DFT results

According to r2SCAN+U, SrMn₃(PO₄)₃ [Imma] has a net moment of 0.00 μB/formula unit.
At the r2SCAN+rVV10 level, Ta₈Mo₄AsSe₂₃ [P1] shows a total spin moment per formula unit of 0.00 μB.
At the r2SCAN+rVV10 level, Ba₂Sn₄Te₅Se [P-3m1] shows a magnetic moment of 0.00 μB/formula unit.
According to PBEsol, ZrFe6Si6 [P6/mmm] (remark: not the ground state) has a magnetic moment per formula unit of 7.16 μB.
According to r2SCAN, Mn₂₂IrB₆ [Fm-3m] has a magnetic moment of 7.30 μB/formula unit.
According to r2SCAN, LiAlS₂ [P-4m2] has a total magnetic moment of 0.00 μB per formula unit.
At the r2SCAN level, BaGe₂As₂ [P4₂mc] shows a total magnetic moment of 0.00 μB per formula unit.
At the r2SCAN level, NaGa₂F₇ [Imma] shows a magnetic moment of 0.00 μB per formula unit.
According to r2SCAN, GaMo₄Se₄S₄ [F-43m] (remark: the magnetic order is undecided) has a net moment of 1.00 μB/formula unit.
At the PBEsol level, Ni₂Au [P-3m1] (remark: another spin order may be lower) shows a net moment m per formula unit of 1.16 μB.
At the r2SCAN level, rock-salt ScSb shows a total magnetic moment of 0.00 μB per formula unit.
According to r2SCAN, Na8Ni5O10 [Cm] (remark: another spin order may be lower) has a total spin moment of 2.00 μB/formula unit.
According to PBEsol, NaCrN2 [I-42d] has a total spin moment per formula unit of 0.67 μB.
At the PBE level, Pt₃Fe₂Ni [Pmm2] (remark: another spin order may be lower) shows a magnetic moment of 7.26 μB/formula unit.
According to r2SCAN, Pt3Tl2 [P63/mmc] has a net moment of 0.00 μB/formula unit.
At the r2SCAN level, HfZrP [Pnma] shows a magnetic moment of 0.00 μB per formula unit.